HSE run on ZnO, defect pair of Si on the Zn site and Sn on the Zn site (remark: Si_Zn–Sn_Zn(+4) may not be converged) finished: (4+/2+) level relative to the valence band maximum = 1.48 eV, (4+/2+) level's depth below the conduction band minimum = 1.05 eV
DD-RSH-CAM run on spinel MgSc2Se4 in Fd-3m, Zr on Sc's site finished: (1+/0) level relative to the valence band maximum = 2.05 eV, (1+/0) level's depth below the conduction band minimum = 0.43 eV
r²SCAN+rVV10 with HSE06 band edges run on triclinic AgBiP2S6 in P-1, P vacancy, 2i Wyckoff site with reduced coordinates (0.06, 0.39, 0.93) (remark: further charges may be stable) finished: (1+/1-) level relative to the valence band maximum = 1.02 eV, (1+/1-) level's depth below the conduction band minimum = 0.89 eV, (1-/3-) level relative to the valence band maximum = 1.75 eV, (1-/3-) level's depth below the conduction band minimum = 0.17 eV
r²SCAN with HSE06 band edges run on Hf3ZrO8 in P-1, Nb on Hf's site, site 2i at 0.22 0.21 0.98 (remark: further charges may be stable) finished: (0/1-) level relative to the valence band maximum = 4.25 eV
DD-RSH-CAM run on wurtz-stannite Cu2CdSiS4, Ni on the Cu site finished: (1+/0) level relative to the valence band maximum = 1.99 eV, (1+/0) level's depth below the conduction band minimum = 1.01 eV
r²SCAN with HSE06 band edges run on InAl2P3 in Cc, P on Al's site, site 4a at 0.0 0.42 1 finished: (2+/1+) level relative to the valence band maximum = 1.24 eV, (2+/1+) level's depth below the conduction band minimum = 1.08 eV, (1+/0) level relative to the valence band maximum = 1.48 eV, (1+/0) level's depth below the conduction band minimum = 0.84 eV, (0/1-) level relative to the valence band maximum = 2.16 eV, (0/1-) level's depth below the conduction band minimum = 0.16 eV
HSE run on monoclinic La(CN2)Cl in P2_1/m, Cl vacancy finished: (1+/0) level relative to the valence band maximum = 3.82 eV, (1+/0) level's depth below the conduction band minimum = 0.84 eV, (0/1-) level relative to the valence band maximum = 4.34 eV, (0/1-) level's depth below the conduction band minimum = 0.32 eV
HSE run on tilasite (CaMg(AsO4)F), As vacancy finished: (2+/1+) level relative to the valence band maximum = 1.77 eV, (2+/1+) level's depth below the conduction band minimum = 4.55 eV, (1+/0) level relative to the valence band maximum = 3.34 eV, (1+/0) level's depth below the conduction band minimum = 2.98 eV, (0/1-) level relative to the valence band maximum = 3.50 eV, (0/1-) level's depth below the conduction band minimum = 2.81 eV
r²SCAN with HSE06 band edges run on m-ZrO2, Zr vacancy finished: (1+/0) level relative to the valence band maximum = 0.93 eV, (1+/0) level's depth below the conduction band minimum = 4.27 eV
r²SCAN run on monoclinic HfO2 in P21/c, Si on Hf's site next to a vacancy of Hf (remark: the host may rearrange around Si_Hf–v_Hf(0); Si_Hf–v_Hf can rearrange into a lower defect) finished: (0/3-) level relative to the valence band maximum = 0.85 eV
r²SCAN with HSE06 band edges run on monoclinic ordered TiRhSb0.5As0.5 in Pm, Sb vacancy, Wyckoff site 1b, x = 0.37, y = 0.5, z = 0.62 (remark: further charges may be stable) finished: (1+/0) level relative to the valence band maximum = 0.60 eV, (1+/0) level's depth below the conduction band minimum = 0.89 eV, (0/1-) level relative to the valence band maximum = 0.86 eV, (0/1-) level's depth below the conduction band minimum = 0.63 eV, (1-/2-) level relative to the valence band maximum = 0.93 eV, (1-/2-) level's depth below the conduction band minimum = 0.56 eV
r²SCAN with HSE06 band edges run on hexagonal Tb3CuSnS7 in P6_3, Sn-on-Tb antisite defect (remark: 4f levels left out) finished: (1+/0) level relative to the valence band maximum = 0.72 eV, (1+/0) level's depth below the conduction band minimum = 1.84 eV, (0/1-) level relative to the valence band maximum = 0.78 eV, (0/1-) level's depth below the conduction band minimum = 1.79 eV
r²SCAN with HSE06 band edges run on monoclinic Ga4TiO8 in C2/m, Ga-on-Ti antisite defect finished: (0/1-) level relative to the valence band maximum = 1.22 eV, (0/1-) level's depth below the conduction band minimum = 3.04 eV
HSE run on orthorhombic Ba2Nb2O7 in Cmc2_1, Nb self-interstitial (remark: further charges may be stable) finished: (5+/3+) level relative to the valence band maximum = 3.51 eV, (5+/3+) level's depth below the conduction band minimum = 0.75 eV
r²SCAN+rVV10 with HSE06 band edges run on antifluorite Na2Se, Li interstitial defect finished: (1+/0) level relative to the valence band maximum = 2.96 eV, (1+/0) level's depth below the conduction band minimum = 0.09 eV
DD-RSH-CAM run on tetragonal CuGa3As2Te2 in P-4m2, C on the As site finished: (0/1-) level relative to the valence band maximum = 0.04 eV, (0/1-) level's depth below the conduction band minimum = 1.11 eV